Computed values

Task: estimate the PBEsol result for MoNi3 [Pmmn].
Answer: unit cell volume 91.44 Å³, number of atoms in the cell 8 and volume per atom 11.43 Å³

Q: What does SevenNet-l3i5+D3(BJ) (machine-learned potential) give for Cs2MoOF5 [I4mm]?
A: The unit cell volume (Z = 2) is 389.8 Å³.

Task: estimate the PBE result for LiTaF6 [R-3].
Answer: unit cell volume (hexagonal axes) 376.7 Å³, number of formula units Z 3 and volume per atom 15.70 Å³

Task: estimate the PBEsol result for Cd3Cu3TeS3Se2 [Cm].
Answer: unit cell volume 543.4 Å³, number of formula units Z 2 and volume per atom 22.64 Å³

Q: What does SevenNet-0 (machine-learned potential) give for Pb3Cd2Se5 [R-3m]?
A: The unit cell volume (hexagonal axes, Z = 3) is 820.9 Å³ and the volume per atom is 27.36 Å³.

Task: estimate the PBEsol result for Si2TiO6 [P-3m1].
Answer: unit cell volume (9 atoms) 75.06 Å³ and volume per atom 8.340 Å³

Task: estimate the r2SCAN+rVV10 result for TaCr2Co5 [Cmmm].
Answer: unit cell volume (Z = 2) 178.9 Å³

Task: estimate the optB88-vdW result for Ge2SnSSe2 [Imm2].
Answer: unit cell volume (Z = 2) 292.6 Å³ and volume per atom 24.38 Å³

Q: What does r2SCAN+D3(BJ) give for ordered Sn0.5Ge0.5Bi2Te4 [Cm]?
A: The unit cell volume is 936.7 Å³ and the number of atoms in the cell is 28.

Q: What does SevenNet-0 (machine-learned potential) give for InOF [P21/c] (remark: doubtful)?
A: The unit cell volume (Z = 4) is 160.3 Å³ and the volume per atom is 13.36 Å³.

Q: What does PBEsol give for Sr2IrPtGe6 [Amm2]?
A: The unit cell volume is 400.9 Å³, the number of atoms in the cell is 20 and the volume per atom is 20.04 Å³.

Task: estimate the r2SCAN+D4 result for Al3O3N [Imm2].
Answer: unit cell volume (Z = 4) 252.8 Å³

Task: estimate the MACE-MPA-0+D3(BJ) (machine-learned potential) result for MgAl2O4 spinel.
Answer: unit cell volume (Z = 8) 532.2 Å³

Q: What does PET-MAD-S 1.6 (machine-learned potential) give for HfNb5N6 [R32]?
A: The unit cell volume (hexagonal axes, Z = 3) is 389.4 Å³.

Q: What does r2SCAN give for CsTl2NbTe4 [I-42m]?
A: The unit cell volume (16 atoms) is 651.8 Å³ and the volume per atom is 40.73 Å³.

Q: What does SevenNet-0 (machine-learned potential) give for ordered Cs0.5Rb0.5LaO2 [P-6m2]?
A: The unit cell volume is 166.1 Å³ and the number of atoms in the cell is 8.

Q: What does r2SCAN+rVV10 give for Zr3Ta2C5 [R-3m]?
A: The unit cell volume (hexagonal axes, Z = 3) is 363.9 Å³ and the volume per atom is 12.13 Å³.

Q: What does PET-OMAD-S+D3(BJ) (machine-learned potential) give for N3Cl [Cmc21] (remark: doubtful: it relaxed to a cell whose proportions differ from the given one's by over 8%)?
A: The unit cell volume (16 atoms) is 264.4 Å³ and the volume per atom is 16.52 Å³.

Q: What does PBEsol give for Hf2NiCu3AlGa [P3m1]?
A: The unit cell volume is 233.9 Å³ and the number of atoms in the cell is 16.

Q: What does r2SCAN give for ordered In0.4Ga0.2Al0.4P0.6Sb0.4 [Cm]?
A: The unit cell volume is 513.1 Å³ and the number of atoms in the cell is 20.

Task: estimate the LDA result for Cs2GeF6 [Fm-3m].
Answer: unit cell volume 646.7 Å³, number of formula units Z 4 and volume per atom 17.96 Å³

Task: estimate the r2SCAN result for Sr3Nb2O7 [I4/mmm].
Answer: unit cell volume (Z = 2) 335.8 Å³ and volume per atom 13.99 Å³

Task: estimate the r2SCAN+rVV10 result for CuC10N3H9Cl2 [C2].
Answer: unit cell volume (Z = 2) 534.5 Å³

Q: What does r2SCAN+U give for Sr2FeO3F [P4/nmm]?
A: The unit cell volume is 196.4 Å³ and the number of formula units Z is 2.

Task: estimate the PBEsol result for CaMgGe [Pnma].
Answer: unit cell volume 272.4 Å³, number of atoms in the cell 12 and volume per atom 22.70 Å³

Q: What does PBEsol give for Ba2SrCaO4 [P4/mmm]?
A: The unit cell volume is 146.3 Å³ and the number of atoms in the cell is 8.

Q: What does LDA give for BaAl4 [I4/mmm]?
A: The unit cell volume is 224.1 Å³ and the number of formula units Z is 2.

Task: estimate the r2SCAN+rVV10 result for Mg2Nb2Se7 [C2/m].
Answer: unit cell volume (22 atoms) 615.7 Å³

Task: estimate the r2SCAN result for TiNb3B4 [Cm].
Answer: unit cell volume 179.3 Å³ and number of atoms in the cell 16

Task: estimate the MACE-MPA-0 (machine-learned potential) result for Ag4Se3 [I41/amd].
Answer: unit cell volume (28 atoms) 809.4 Å³

Q: What does r2SCAN+rVV10 give for fluorite-type PbF2?
A: The unit cell volume (Z = 4) is 205.1 Å³.

Q: What does r2SCAN give for Ru4ZnSi3 [P4/mmm]?
A: The unit cell volume is 100.0 Å³ and the number of formula units Z is 1.